Calculated properties

| Crystal | Space group | Theory | Result |
|---|---|---|---|
| Ba2BiSbO6 | R-3 | PBEsol | cell volume V (hexagonal axes) 466.8 Å³; number of atoms in the cell 30 |
| Al5NP4 | R3m | HSE06 | volume of the conventional unit cell (hexagonal axes) 550.5 Å³; number of formula units Z 3; volume per atom 18.35 Å³ |
| AlB2-type B2Y | P6/mmm, no. 191 | r2SCAN | conventional cell volume (Z = 1) 36.44 Å³ |
| IrRu | P4/mmm, no. 123 | PBE | volume of the unit cell 28.23 Å³; number of atoms in the cell 2 |
| InGa7As8 | F-43m | r2SCAN | cell volume 1500 Å³; number of formula units Z 4 |
| gamma-Si3N4 | Fd-3m | LDA | unit cell volume 453.1 Å³; number of atoms in the cell 56 |
| BaO9Te4 | C2/c, no. 15 | r2SCANh | unit cell volume (Z = 8) 1908 Å³ |
| ordered Hg0.2Cd0.8O | Cm, no. 8 | r2SCAN | unit cell volume 550.4 Å³; number of atoms in the cell 40 |
| LuO8Ta2Y | P2, no. 3 | PBE | volume of the unit cell (Z = 1) 148.5 Å³ |
| CuLa3N3 | P4/mmm, no. 123 | BEEF-vdW | unit cell volume (7 atoms) 126.5 Å³; volume per atom 18.07 Å³ |
| AlAsOZn | Pca21, no. 29 | MACE-MPA-0+D3(BJ) (machine-learned potential) | volume of the unit cell 261.2 Å³; number of atoms in the cell 16 |
| C2SiW | P63mc, no. 186 | PBEsol | unit-cell volume (Z = 2) 92.36 Å³ |